## As3Ga5NP [No. 1], ordered P1 structure with 45% unlike-atom pairs
GGA-PBEsol results
remark: doubtful: it relaxed to a cell whose proportions differ from the given one's by over 8%
energy relative to the Cm order with 42% unlike pairs: 2.198 meV/atom

## B6BaF2O24Si3Y6 [No. 156]
r²SCAN results
largest Pockels coefficient: 3.88 pm/V
largest n3r: 21.2 pm/V
largest n3r over the permittivity along the field: 2.17 pm/V

## Al5Zr [No. 65]
r²SCAN results
mean Bader charge (Zr): 0.81 e
mean Bader charge (Al): -0.16 e

## MgPd4Sb3Sr2 [No. 115]
SCAN results
remark: doubtful: it includes the strain energy of another functional's geometry
energy of formation: -0.92 eV per atom

## Pt2TiZn [No. 59]
r²SCAN results
nearest neighbours (Ti–Pt): 2.65 Å
nearest neighbours (Pt–Zn): 2.71 Å

## As2F12MnO4S2 [No. 43]
r²SCAN+U results
mean Bader basin volume (Mn): 10.3 Å³
mean Bader basin volume (As): 5.1 Å³
mean Bader basin volume (S): 14.8 Å³
mean Bader basin volume (O): 18.0 Å³
mean Bader basin volume (F): 15.2 Å³

## CrLaO6Pu [No. 163]
r²SCAN shifted to the HSE06 gap results
refractive index at 589 nm (across c): 3.41
refractive index at 589 nm (along c): 2.34

## BBa3O12P3 [No. 73], gap: HSE06, wavelength: 589, thickness: 500
r²SCAN results
calculated Kane energy of the transition across the least direct gap: 0.00 eV

## TaSb2 [C2/m]
r²SCAN results
density: 10.33 g/cm³
energy above competing phases: -55 meV/atom
cohesive energy: 4.53 eV/atom
states at Fermi level: 0.11 per eV per atom

## CuNiZn2 [No. 59]
r²SCAN results
energy of formation: -0.17 eV per atom

## AlSb/In0.625Al0.375As0.75Sb0.25 (substrate: AlSb(001))
HSE06 + spin-orbit coupling results
electron barrier from the first layer into the second: -0.964 eV
hole barrier from the first layer into the second: 0.004 eV
calculated first layer's gap: 1.543 eV
calculated second layer's gap: 0.584 eV

## K3CdZn2F9 [P-3m1]
r²SCAN results
energy above hull: 9 meV/atom
cohesive energy: 3.75 eV/atom
density: 4.10 g/cm³

## Ga7Pt4 [No. 227]
r²SCAN results
energy of formation: -0.54 eV per atom

## Ni4PdPt3 [P4/mmm]
r²SCAN results
interband ε2 (3 eV): 12
interband ε2 (5 eV): 5.7

## CuGaNiPd [No. 216]
r²SCAN results
energy of formation: -0.31 eV per atom

## BN [P-6m2]
r²SCAN and r²SCAN+rVV10 results
remark: signs depend on the cell's orientation
ions' part of the Pockels coefficient (r22): 1.22 pm/V